Computed values

With r2SCAN, we obtain for Mg2TiB6 (Pbam) a ΔHf of -0.29 eV/atom.
With r2SCAN+rVV10, we obtain for Ni4P2O9 (Pnma, #62) (remark: doubtful: it includes the strain energy of another functional's geometry) a ΔHf of -1.78 eV/atom.
Calculations on Sc3HfTa2P6 (C2/m) with HSE06 yield a ΔHf of -1.31 eV/atom.
With r2SCAN, we obtain for La12GeSi6 (Im-3, #204) a ΔHf of -0.60 eV/atom.
With r2SCAN+rVV10, we obtain for Mg3SbP (R-3, #148) a ΔHf of -0.58 eV/atom.
Calculations on TiMnFeGa (P-43m) with MACE-MPA-0 (machine-learned potential) yield a ΔHf of -0.32 eV/atom.
Calculations on Cu2AgCs3Cl8 (C2/m, #12) with r2SCAN+U+rVV10 yield a ΔHf of -1.40 eV/atom.
With r2SCAN, we obtain for GeSe (P213) a ΔHf of -0.17 eV/atom. In experiments on GeSe (Pnma), the formation enthalpy is -50.3 kJ/mol (298.15 K, fluorine combustion calorimetry).
Calculations on Sr2OF2 (P42/mcm, #132) with r2SCAN+rVV10 yield a ΔHf of -3.53 eV/atom.
Calculations on ReMoSe2Te2 (P-6m2, #187) with LDA (remark: doubtful: it includes the strain energy of another functional's geometry) yield a ΔHf of -0.15 eV/atom.
Calculations on K4P3 (Cmcm, #63) with r2SCAN+rVV10 yield a ΔHf of -0.53 eV/atom.
Calculations on Rh3Ti (Pm-3m, #221) with OFR2 yield a ΔHf of -0.64 eV/atom.
Calculations on Mg2BaS3 (Cmcm, #63) with r2SCAN+rVV10 yield a ΔHf of -1.88 eV/atom.
Calculations on VCu2LiSe4 (P-42m, #111) with BLYP yield a ΔHf of -0.72 eV/atom.
Calculations on C2H7NS (Cc, #9) with r2SCAN+rVV10 yield a ΔHf of -0.22 eV/atom.
With r2SCAN, we obtain for Nd2K2OTe2 (I4/mmm, #139) a ΔHf of -1.79 eV/atom.
Calculations on RhBa4AsBr2 (P2/m, #10) with r2SCAN+rVV10 yield a ΔHf of -1.50 eV/atom.
Calculations on NbKS2 (R3m, #160) with r2SCAN yield a ΔHf of -1.40 eV/atom.
Calculations on GaInNa2S4 (I-4, #82) with r2SCAN yield a ΔHf of -1.12 eV/atom.
Calculations on PdCo3Sb12 (R-3, #148) with r2SCAN yield a ΔHf of -0.16 eV/atom.
With r2SCAN+rVV10, we obtain for PbTi4C2Se (P-6m2, #187) (remark: doubtful: it includes the strain energy of another functional's geometry) a ΔHf of -1.00 eV/atom.
Calculations on SrGe2O5 (P-1, #2) with r2SCAN yield a ΔHf of -2.25 eV/atom.
With PBEsol, we obtain for CdCu2SiSe2Te2 (C2, #5) a ΔHf of -0.24 eV/atom.
Calculations on GaAg2Ba (R-3m, #166) with r2SCAN yield a ΔHf of -0.27 eV/atom.
With rev-vdW-DF2, we obtain for SmK3As2S8 (C2/c, #15) a ΔHf of -0.96 eV/atom.
With r2SCAN, we obtain for Zn3SrBa3F14 (P31m, #157) a ΔHf of -3.54 eV/atom.
With r2SCAN+U, we obtain for FeCoBi2O6 (P4mm, #99) a ΔHf of -1.39 eV/atom.
Calculations on GaAlNAs (P2221) with r2SCAN+rVV10 yield a ΔHf of -0.49 eV/atom.
With r2SCAN, we obtain for Pt2NiCr (Pmmm, #47) a ΔHf of -0.29 eV/atom.
Calculations on TaZrCN (Pmm2) with PBEsol yield a ΔHf of -1.17 eV/atom.
With r2SCAN+rVV10, we obtain for CoAs (P4/nmm, #129) a ΔHf of 0.00 eV/atom. In the lab, CoAs (CoP type, Pnma) shows a formation enthalpy of -13.6 kcal/mol, or -0.295 eV/atom (298 K).
Calculations on Zn4S2SeTe (R3m) with LDA yield a ΔHf of -0.69 eV/atom.